{"compound": "BaCaTi2O6", "space_group": "Pmm2, orthorhombic", "method": "MACE-MPA-0+D3(BJ) (machine-learned potential)", "remark": "doubtful: it relaxed to a cell whose proportions differ from the given one's by over 8%", "volume of the conventional unit cell [Å³]": 124.0, "number of formula units Z": 1}
{"compound": "Sc2GeTe4", "space_group": "P-1", "method": "GGA-PBEsol", "remark": "doubtful: it relaxed to a cell whose proportions differ from the given one's by over 8%", "volume of the conventional unit cell (7 atoms) [Å³]": 200.1, "volume per atom [Å³]": 28.59}
{"compound": "L12 PdPt3", "method": "DFT-LDA", "volume of the conventional unit cell [Å³]": 58.30, "number of formula units Z": 1, "volume per atom [Å³]": 14.57}
{"compound": "MgTi2Pd3", "space_group": "P4/mmm, tetragonal", "method": "GGA-PBEsol", "volume of the conventional unit cell [Å³]": 91.18, "number of formula units Z": 1, "volume per atom [Å³]": 15.20}
{"compound": "Ti4O2PSe", "space_group": "P-6m2", "method": "MACE-MPA-0 (machine-learned potential)", "volume of the conventional unit cell [Å³]": 101.5, "number of atoms in the cell": 8}
{"compound": "LaPd6Sn4", "space_group": "P-6m2, hexagonal", "method": "r²SCAN", "volume of the conventional unit cell (11 atoms) [Å³]": 214.8, "volume per atom [Å³]": 19.53}
{"compound": "Y2Zr2Ir4AlGa", "space_group": "C222", "method": "GGA-PBEsol", "volume of the conventional unit cell [Å³]": 387.9, "number of atoms in the cell": 20}
{"compound": "YNiB2", "space_group": "Amm2", "method": "DFT-LDA", "volume of the conventional unit cell (Z = 2) [Å³]": 103.7}